TiTa2Te4 [C2/m]
functional: r²SCAN
states at the Fermi level per eV per atom of its element (Ti 3d): 0.60
states at the Fermi level per eV per atom of its element (Ta 5d): 0.68
states at the Fermi level per eV per atom of its element (Te 5s): 0.005
states at the Fermi level per eV per atom of its element (Te 5p): 0.14

Ir₂TaScCa [#119]
functional: r²SCAN
states at the Fermi level per eV per atom of its element (Ca 3d): 0.33
states at the Fermi level per eV per atom of its element (Sc 3d): 0.57
states at the Fermi level per eV per atom of its element (Ta 5d): 1.40
states at the Fermi level per eV per atom of its element (Ir 5d): 0.25

VBSe₃ [#148]
functional: r2SCAN+rVV10
states at the Fermi level per eV per atom of its element (V 3d): 1.19
states at the Fermi level per eV per atom of its element (B 2p): 0.18
states at the Fermi level per eV per atom of its element (Se 4p): 0.29

Y2RuGeSi [C2/m]
functional: r²SCAN
states at the Fermi level per eV per atom of its element (Y 4d): 0.64
states at the Fermi level per eV per atom of its element (Ru 4d): 0.49
states at the Fermi level per eV per atom of its element (Ge 4s): 0.015
states at the Fermi level per eV per atom of its element (Ge 4p): 0.18
states at the Fermi level per eV per atom of its element (Si 3p): 0.21

YCaB₁₂ [#123]
functional: r²SCAN
states at the Fermi level per eV per atom of its element (Ca 3d): 0.090
states at the Fermi level per eV per atom of its element (Y 4d): 0.39
states at the Fermi level per eV per atom of its element (B 2p): 0.039

Sr3In4Al2 [Cm]
functional: r²SCAN
states at the Fermi level per eV per atom of its element (Sr 4d): 0.25
states at the Fermi level per eV per atom of its element (In 5s): 0.051
states at the Fermi level per eV per atom of its element (In 5p): 0.18
states at the Fermi level per eV per atom of its element (Al 3p): 0.20

Sn₃Pd₁₂Te [#123]
functional: r²SCAN
states at the Fermi level per eV per atom of its element (Pd 4d): 0.22
states at the Fermi level per eV per atom of its element (Sn 5s): 0.040
states at the Fermi level per eV per atom of its element (Sn 5p): 0.20
states at the Fermi level per eV per atom of its element (Te 5s): 0.058
states at the Fermi level per eV per atom of its element (Te 5p): 0.84

InZrPd₂ [#194]
functional: r²SCAN
states at the Fermi level per eV per atom of its element (Pd 4d): 0.18
states at the Fermi level per eV per atom of its element (Zr 4d): 1.11
states at the Fermi level per eV per atom of its element (In 5s): 0.027
states at the Fermi level per eV per atom of its element (In 5p): 0.64